| formula | symmetry | functional | result |
|---|---|---|---|
| monoclinic PtPd3P | C2/m, #12 | PBEsol | cell volume 295.7 Å³; number of atoms in the cell 20 |
| monoclinic CaHfPd7Hg3 | Pm, #6 | PBE | conventional cell volume (Z = 1) 235.7 Å³ |
| orthorhombic BiZn2RhO5 | Cmcm, #63 | r2SCAN+rVV10 | volume of the conventional unit cell 402.5 Å³; number of atoms in the cell 36 |
| tetragonal CdMoTeO6 | P-421m, #113 | revTPSS | unit cell volume 255.4 Å³; number of atoms in the cell 18 |
| trigonal GeIn2Sb2Te7 | P3m1, #156 | LDA | volume of the unit cell 354.6 Å³; number of formula units Z 1 |
| tetragonal HgPbTe2 | P4/mmm, #123 | PBEsol | unit cell volume 121.3 Å³; number of atoms in the cell 4; volume per atom 30.33 Å³ |
| rhombohedral Zr2Co3Al | R-3m, #166 | PET-OMat-S (machine-learned potential) | volume of the unit cell (hexagonal axes) 259.2 Å³; number of atoms in the cell 18 |
| triclinic PdC10N2H8Br2Cl2 | P-1, #2 | r2SCAN+rVV10 | cell volume 339.8 Å³; number of atoms in the cell 25 |
| tetragonal BaSr3Zn4 | P4/mmm, #123 | r2SCAN | volume of the unit cell (8 atoms) 243.8 Å³; volume per atom 30.48 Å³ |
| HfTaGe2Si2 | C2 | SevenNet-0 (machine-learned potential) | volume of the conventional unit cell 194.8 Å³; number of formula units Z 2 |
| tetragonal Rb2ReI2Br4 | I4/m, #87 | r2SCAN+rVV10 | unit cell volume (Z = 2) 620.5 Å³; volume per atom 34.47 Å³ |
| rhombohedral Mg7ZnO8 | R-3m, #166 | r2SCAN | volume of the unit cell (hexagonal axes) 446.3 Å³; number of atoms in the cell 48 |
| rhombohedral TiLaO3 | R-3, #148 | PET-OMat-S (machine-learned potential) | volume of the conventional unit cell (hexagonal axes, Z = 6) 414.4 Å³ |
| monoclinic C2H8N6NiS2 | P21/c, #14 | r2SCAN+rVV10 | unit cell volume 369.4 Å³; number of atoms in the cell 38 |
| monoclinic TaMoTe4 | Pm, #6 | r2SCAN+rVV10 | cell volume V 156.8 Å³; number of atoms in the cell 6 |
| trigonal RbCaSbCl6 | P312, #149 | HISS+SOC | volume of the unit cell (9 atoms) 309.8 Å³; volume per atom 34.42 Å³ |
| orthorhombic Er2PtS | Cmcm, #63 | r2SCAN | volume of the conventional unit cell 338.2 Å³; number of formula units Z 4; volume per atom 21.14 Å³ |
| trigonal Ni4Ta2O9 | P-3c1, #165 | r2SCAN+U | unit cell volume (30 atoms) 318.0 Å³; volume per atom 10.60 Å³ |
| orthorhombic Eu2Pd4AsP3 | Amm2, #38 | PBEsol | volume of the conventional unit cell 341.3 Å³; number of atoms in the cell 20; volume per atom 17.06 Å³ |
| tetragonal Zr2Cu2GeSiAs2 | P-4m2, #115 | PBEsol | cell volume V 127.5 Å³; number of atoms in the cell 8 |
| rhombohedral In2Al5As4P3 | R3m, #160 | r2SCAN | unit cell volume (hexagonal axes, Z = 3) 978.3 Å³ |
| tetragonal LaPt2Si2 | I4/mmm, #139 | SevenNet-0 (machine-learned potential) | unit cell volume (Z = 2) 185.8 Å³; volume per atom 18.58 Å³ |
| rhombohedral Fe3Co4 | R3, #146 | MACE-MPA-0 (machine-learned potential) | cell volume V (hexagonal axes, Z = 3) 242.2 Å³ |
| tetragonal LaYGa2 | I4/mmm, #139 | PBEsol | conventional cell volume 190.0 Å³; number of atoms in the cell 8 |